Calculations on W3Sc4S in #65 with DFT (r2SCAN) yield a density of states within about 0.2 eV of the Fermi energy of 0.684 states/eV per atom. With DFT (LDA), we obtain for CsYTlInI6 in R3 (remark: doubtful) an electron effective mass m* of 2.63 m0. With PBEsol with the coupling to phonons, we obtain for Th3PaC4 in Cmmm a Sommerfeld coefficient of 24.41 mJ/(mol K²). With DFT (r2SCAN), we obtain for In4Au4Ca3 in #71 a bulk modulus K of 69 GPa. With r2SCAN+rVV10 with HSE06 band edges, we obtain for Ge vacancy in La3CuGeSe7 in P63 a zero-phonon line for hole capture in charge state -1 of 1.29 eV, a reorganisation energy λ for hole capture by a centre of charge -1 of 0.62 eV, a luminescence peak if a centre of charge -1 captures a hole radiatively of 0.67 eV and a PL FWHM (300 K, hole capture, initial charge -1) of 0.42 eV. Calculations on BiTe2Br4 in #2 with r2SCAN+rVV10 yield an electron effective mass m* of 2.00 m0. With r2SCAN with HSE06 band edges, we obtain for interstitial O in Ca2ZnO3 in Cmc21 (in the growth that favours it most) a formation energy E_f of the defect with charge +1 for a Fermi level at the top of the valence band of 1.46 eV, a formation energy E_f of the defect with charge 0 for a Fermi level at the top of the valence band of 2.22 eV, a formation energy E_f of the defect with charge -1 for a Fermi level at the top of the valence band of 3.83 eV and a formation energy E_f of the defect with charge -2 for a Fermi level at the top of the valence band of 6.20 eV. With DFT (r2SCAN), we obtain for PtRhGe4 in #15 a Rh-4d N(EF) per eV per Rh atom of 0.25, a Pt-5d N(EF) per eV per Pt atom of 0.11, a Ge-4s N(EF) per eV per Ge atom of 0.039 and a Ge-4p N(EF) per eV per Ge atom of 0.33. Calculations on MoBi2SbO8 in #65 with r2SCAN+U yield a ⟨μ_spin(Mo)⟩ including induced moments of 1 Bohr magnetons. With r2SCAN+rVV10, we obtain for Nb2TaSe2S4 in #156 a plasma frequency of 1.84 eV, a Fermi velocity vF (rms) of 2.42 ×10⁵ m/s, an interconnect figure of merit ρλ of 40.9 ×10⁻¹⁶ Ω m², a ħω_p,min of 1.16 eV, a largest principal plasma frequency of 2.09 eV and a resistivity–mean free path product along the best axis of 32.1 ×10⁻¹⁶ Ω m². With r2SCAN+U, we obtain for Y2CoCrO6 in P21/c a hole effective mass along [010] of 3.6 m0, an effective mass of holes at 14° to the ab-plane normal of 3.7 m0 and a mh* (14° from a) of 4.0 m0. Calculations on Se vacancy in BiSb3Se6 in P21/m (site 2e at 0.59 0.25 0.91, in the growth that favours it most) with r2SCAN+rVV10 with HSE06 band edges (remark: further charges may be stable) yield a formation energy E_f of the defect with charge +2 for a Fermi level at the top of the valence band of 0.01 eV, a formation energy E_f of the defect with charge +1 for a Fermi level at the top of the valence band of 0.70 eV and a formation energy E_f of the defect with charge 0 for a Fermi level at the top of the valence band of 1.17 eV. Calculations on Ir3Fe in #221 (double counting: fixed, bands: pbesol, kelvin: 600) with PBEsol+DMFT at 600 K with a fixed double counting, paramagnetic yield an energy gap from paramagnetic DMFT of 0.0 eV, a ratio of the DMFT effective mass to the band mass of 1.53, a γ_DMFT per f.u. of 16.4 mJ/(mol K²), a largest screened local moment along one axis from paramagnetic DMFT of 1.05 Bohr magnetons and a largest equal-time local moment ⟨m_z²⟩^(1/2) from dynamical mean-field theory (DMFT) of 2.14 Bohr magnetons. With DFT (r2SCAN), we obtain for MoNbTa2 in #225 a shear modulus G of 50.4 GPa, a Young's modulus of 140 GPa, a Poisson's ratio (μ) of 0.39, a ρ of 13.2 g cm⁻³, a bulk modulus of 213 GPa and a Ranganathan–Ostoja-Starzewski anisotropy index of 0.55. With DFT (r2SCAN), we obtain for CdBeSe2 in Pmc21 (remark: without LO-TO splitting) a top zone-centre optical mode of 514 cm⁻¹. Calculations on Al4AuScGe2 in #166 with DFT (r2SCAN) yield a Sc-3d N(EF) per eV per Sc atom of 0.63, an Au-5d N(EF) per eV per Au atom of 0.024, an Al-3p N(EF) per eV per Al atom of 0.12, a Ge-4s N(EF) per eV per Ge atom of 0.015 and a Ge-4p N(EF) per eV per Ge atom of 0.11. Calculations on BaSrBiSbO6 in Cm with MS1 yield a V/N of 15.5 Å^3/atom. With DFT (r2SCAN), we obtain for Fe4HfMg in #216 a magnetic moment of 1.36 μB/atom. With r2SCAN with HSE06 band edges, we obtain for N on O's site in GeTa2O6 in Cc (site 4a at 0.42 0.42 0.08, in the growth that favours it most) a formation energy E_f of the defect with charge +2 for a Fermi level at the top of the valence band of 1.02 eV, a formation energy E_f of the defect with charge +1 for a Fermi level at the top of the valence band of 1.59 eV, a formation energy E_f of the defect with charge 0 for a Fermi level at the top of the valence band of 2.23 eV and a formation energy E_f of the defect with charge -1 for a Fermi level at the top of the valence band of 3.40 eV. With r2SCAN+rVV10, we obtain for BeTl2GeTe4 in #121 an energy above the convex hull of 19 meV per atom, a cohesive energy Ec of 3.12 eV per atom, a ρ of 7.04 g cm⁻³ and a formation energy E_f calculated with spin–orbit coupling (SOC) of -0.245 eV per atom. Calculations on BeYSi2 in #63 with r2SCAN+rVV10 yield a V/N of 16.0 Å^3/atom. Calculations on MnTlF3 in #221 with r2SCAN+U yield an rms atomic displacement of thallium per Cartesian direction at 298 K of 0.146 Å, an rms atomic displacement of manganese per Cartesian direction at 298 K of 0.087 Å and an rms atomic displacement of fluorine per Cartesian direction at 298 K of 0.146 Å. Calculations on the point defect v_{Hf}^0 in Al3Co2RhHf3 in #157 (27-atom cell, μi = μi(pure element)) with AM05 (remark: doubtful: it includes the strain energy of another functional's geometry) yield an E_form of 3.84 eV. With r2SCAN+rVV10, we obtain for Ag2Ba2AsP in #187 (T = 300 K) a 50% quantile of the κL-weighted phonon frequency distribution for a 100 nm grain size of 58 cm⁻¹ and a 90% quantile of the κL-weighted phonon frequency distribution for a 100 nm grain size of 101 cm⁻¹. With DFT (r2SCAN), we obtain for Sn-119 Moessbauer spectrometry of Co2Mn3SnP6O24 in #1 a Sn isomer shift relative to CaSnO3 or SnO2 of -0.22 mm/s, a quadrupole splitting (QS) at the Sn site of 0.27 mm/s, an electric field gradient Vzz at Sn of -2.91 ×10²¹ V/m² and an asymmetry parameter η of the Sn EFG tensor of 0.89. With r2SCAN + SOC, we obtain for p-type carriers in RuTaP in #62 (remark: The undoped crystal's own electrons and holes change the coefficient by 10 μV/K or more up to 10²¹ per cm³ at 300 K, up to 10²¹ at 600 K and up to 10²¹ at 900 K, and the second set's often at heavier doping and lower temperature too. Those values, of which some even have their sign reversed, hang on the overlap, and on giving electrons and holes the same relaxation time. r2SCAN can close a real gap. HSE06 gives these bands no gap) a thermopower S with 1e+18 carriers/cm³ at 300 K of -1 μV/K, a thermopower S with 1e+19 carriers/cm³ at 300 K of -1 μV/K, a thermopower S with 1e+20 carriers/cm³ at 300 K of -1 μV/K and a thermopower S with 1e+21 carriers/cm³ at 300 K of 0 μV/K. Calculations on In3Zn3Hf2 in #47 with DFT (r2SCAN) yield a 5d-projected electron count per Hf site in the occupied bands of 3.7, an occupied Hf 5d band center relative to the Fermi level of -2.15 eV, a 3d-projected electron count per Zn site in the occupied bands of 9.9, an occupied Zn 3d band center relative to the Fermi level of -7.54 eV, a 5s-projected electron count per In site in the occupied bands of 1.1 and an occupied In 5s band center relative to the Fermi level of -6.43 eV. Calculations on MgBiS2I in C2/m with vdW-DF-cx yield a V/N of 25.1 Å^3/atom. Calculations on p-type carriers in Ag3PTe4 in #31 with r2SCAN + SOC (remark: The undoped crystal's own electrons and holes change the coefficient by 10 μV/K or more up to 10¹⁸ per cm³ at 300 K, up to 10¹⁹ at 600 K and up to 10²⁰ at 900 K, and the second set's often at heavier doping and lower temperature too. Those values hang on the gap, and on giving electrons and holes the same relaxation time. r2SCAN usually makes a gap too narrow. HSE06 gives these bands a gap of 0.52 eV) yield a thermopower S with 1e+18 carriers/cm³ at 600 K of 9 μV/K, a thermopower S with 1e+19 carriers/cm³ at 600 K of 146 μV/K, a thermopower S with 1e+20 carriers/cm³ at 600 K of 138 μV/K and a thermopower S with 1e+21 carriers/cm³ at 600 K of 81 μV/K. Calculations on the (001) Ti3B4 surface in #71 (top layer Ti, then B) with DFT (r2SCAN) yield a surface energy γ of 2.32 J m-2. With DFT (r2SCAN), we obtain for ScCs2Te3O12 in #166 a 5p-projected electron count per Te site in the occupied bands of 1.2, an occupied Te 5p band center relative to the Fermi level of -5.53 eV, a 2p-projected electron count per O site in the occupied bands of 5.0 and an occupied O 2p band center relative to the Fermi level of -2.19 eV. Calculations on NbTa3C4 in #166 with G₀W₀@r2SCAN yield a G0W0 electron lifetime at 2 eV of 8.6 fs, an electron IMFP at 2 eV (G0W0) of 5.6 nm, an electron IMFP at 5 eV (G0W0) of 1.9 nm, a G0W0 hole lifetime at 2 eV of 14.4 fs and a hole IMFP at 2 eV (G0W0) of 9.6 nm.